Calculated properties

According to r2SCAN meta-GGA, Ag3Au4Al2 (C2/m) has a plasma frequency of 7.22 eV, a rms Fermi velocity of 11.6 ×10⁵ m/s, a resistivity times mean free path of 11.3 ×10⁻¹⁶ Ω m², a lowest plasma frequency of 5.51 eV, a highest plasma frequency of 7.95 eV and a resistivity times mean free path along best axis of 9.61 ×10⁻¹⁶ Ω m².
At the r2SCAN meta-GGA level, V3GaC (Cmcm) shows an elastic constant (C44) of 65.1 GPa, an elastic constant (C55) of 113 GPa and an elastic constant (C66) of 157 GPa.
At the r2SCAN meta-GGA level, open-framework Si (Si24) (300 K) shows a frequency below which heat is carried (50%) of 88 cm-1 and a frequency below which heat is carried (90%) of 185 cm-1.
At the r2SCAN meta-GGA level, the point defect Co<sub>Ge</sub>[0] in MnCo<sub>2</sub>Ge (P4/mmm, No. 123) (32 atoms per supercell) shows a mean outward shift of the defect site's first shell of neighbours of -0.018 Å and a largest shift of a host atom of 0.042 Å.